Simulation summary

Cu2MgGeSe4 [I-42m] by r2SCAN's bands fitted to HSE06's (with spin-orbit coupling) -> energy gap Eg of the band structure used, at the HSE06+SOC level 1.18 eV
MgCdTeS [R3m] by r2SCAN's bands fitted to HSE06's (with spin-orbit coupling) -> energy gap Eg of the band structure used, at the HSE06+SOC level 1.30 eV